Calculated properties

| Compound | Symmetry | System | Functional | Remark | Result | experiment |
|---|---|---|---|---|---|---|
| MnPd2 | P-3m1 | - | r2SCAN | - | maximum on-site magnetic moment 4.01 μ_B; magnetic polarization J 0.00 T; spin polarization ratio at the Fermi energy (absolute value) 0.00 %; energy by which FM order is favored over the best competing order -118 meV per magnetic atom | MnPd2 (orthorhombic, Pnma): ordered moment = 4 μB (powder, for Mn, sample with 32 at% Mn, neutron diffraction) |
| amorphous HfO2-TiO2-Ta2O5-ZrO2 (molar ratio 58.2:20.9:9.9:11) | - | - | r2SCAN+rVV10 | a learned potential made the glass | amorphous limit of thermal conductivity (Cahill–Pohl) at 300 K 0.91 W/(m·K); Cahill-Pohl minimum thermal conductivity at high temperature 1.0 W/(m·K); longitudinal acoustic (LA) sound velocity v_LA 4.81 km/s; transverse sound velocity v_t 2.46 km/s | - |
| V2P | Pnma, #62 | neutral P vacancy (Vac_P), P-rich limit | r2SCAN | - | defect formation energy (no ionic relaxation) 3.83 eV; ΔM_net 0.1 μ_B | - |
| (100)-oriented Ti5O2 surface | C2/c, #15 | Ti-terminated, with O, Ti, Ti and Ti beneath | r2SCAN | - | tensile surface stress τ averaged over in-plane directions 1.2 N/m | - |
| Ir5Bi | P4/nmm | - | r2SCAN | - | net magnetic moment μ 0.00 μB/atom | - |
| Cr2Pt8P | P4/mmm | - | r2SCAN | - | plasma energy 3.95 eV; √⟨v_F²⟩ 3.11 ×10⁵ m/s; product of electrical resistivity ρ and carrier mean free path λ 12.2 ×10⁻¹⁶ Ω m²; smallest intraband plasma frequency 2.86 eV; max. plasma freq. 4.39 eV; ρλ product along the best axis 10.3 ×10⁻¹⁶ Ω m² | - |
| Na2H2P2O7·6H2O | C2/c, #15 | - | r2SCAN+rVV10 | - | bulk modulus K 31 GPa | - |
| CsFeScTe3 | P21/m, #11 | - | r2SCAN+rVV10 | - | n-type DOS effective mass 5.7 mₑ; effective density of states at the conduction band edge at 300 K 3.4e+20 cm⁻³; gap to the next-higher conduction band in the same spin channel 0.00 eV; hole effective mass 0.59 mₑ; m_dh* 1.2 mₑ; valence-band effective DOS at 300 K 3.1e+19 cm⁻³ | - |
| Sc3MgZn8 | P3m1, #156 | - | r2SCAN | - | ε_1 at 633 nm -9.6; imaginary part of the dielectric function at 633 nm 20 | - |
| ZrTiPbO2 | Cmcm, #63 | - | r2SCAN | - | net magnetic moment μ 0.24 μB/atom | - |
| ScMnPt2 | P4/mmm, #123 | - | LDA | - | volume per atom 14.9 Å^3/atom | - |
| Na2ZnMn2O6 | C2/m, #12 | - | HSE06 | - | theoretical band gap 3.41 eV | - |
| LaPd3In2 | P6/mmm, #191 | - | r2SCAN | - | mass per unit volume 9.12 g/cm³; energy relative to the most stable decomposition products 107 meV/atom; energy of cohesion 4.19 eV atom⁻¹; Fermi-level density of states 0.62 per eV per atom | - |
| HfAsTe | Immm, #71 | - | r2SCAN | - | N(E_F) 0.12 per eV per atom | - |
| MgRu2Si | Cmcm | - | r2SCAN | - | second-order elastic constant C11 268 GPa; second-order elastic constant C12 84.9 GPa; second-order elastic constant C13 146 GPa; second-order elastic constant C22 206 GPa; second-order elastic constant C23 160 GPa; second-order elastic constant C33 270 GPa | - |
| B6PBi3Sb2 | P3m1, #156 | - | PBEsol | - | volume per atom 18.0 Å^3/atom | - |
| Li3RhH4 | Cmcm, #63 | temperature: 300 K | r2SCAN | - | frequency at which the normalised accumulated lattice thermal conductivity reaches 50% 66 1/cm; frequency at which the normalised accumulated lattice thermal conductivity reaches 90% 231 1/cm | - |
| AlN | - | Ga-Hf pair (GaAl–HfAl) | HSE06 | - | binding energy of the complex (E_F at the VBM, > 0 is attractive) 0.02 eV; binding energy of the complex (E_F at midgap, > 0 is attractive) 0.02 eV; binding energy of the complex (E_F at the CBM, > 0 is attractive) 0.42 eV; binding energy of the complex (neutral pair from neutral constituents, > 0 is attractive) 0.01 eV | - |
| CaZn3Al4 | P4/mmm, #123 | - | r2SCAN | - | interband imaginary permittivity ε″ at 0.5 eV 45; interband imaginary permittivity ε″ at 0.75 eV 37; interband imaginary permittivity ε″ at 1 eV 30; interband imaginary permittivity ε″ at 1.25 eV 22; interband imaginary permittivity ε″ at 1.5 eV 19; interband imaginary permittivity ε″ at 2 eV 27 | - |
| Pd5SbP | P4/mmm | - | HSE06 | - | theoretical band gap 0.00 eV | - |
| Ag5CdCl12 | P-1 | - | r2SCAN+rVV10 | - | valence-band effective DOS at 300 K 8.6e+20 cm⁻³; separation of the two highest valence bands in the VBM spin channel 0.04 eV | - |
| KNaRu2O6 | C2/c, #15 | substitutional Sr on the K site (SrK), sublattice concentration 1/4 | PBEsol | not the ground state | substitution energy E_sub -2.30 eV | - |
| half-Heusler TbNiSb | - | - | r2SCAN+SOC | The undoped crystal's own electrons and holes change the coefficient by 10 μV/K or more up to 10¹⁹ per cm³ at 600 K and up to 10²⁰ at 900 K, and the second set's often at heavier doping and lower temperature too. Those values hang on the gap, and on giving electrons and holes the same relaxation time. In the DFT code and without spin-orbit coupling, HSE06 gives these bands a gap of 0.47 eV | 300 K thermoelectric power (TEP) without doping 143 μV/K; 600 K thermoelectric power (TEP) without doping 58 μV/K; 900 K thermoelectric power (TEP) without doping 22 μV/K | - |
| TaRu3Co2Al4 | Amm2, #38 | neutral Co vacancy (VCo) (next to 8 Al, 4 Co and 2 Ru), 40-atom cell, μ_i = μ_i(pure element) | PET-OMat-S (machine-learned potential) | - | defect formation enthalpy ΔH_f 1.38 eV | - |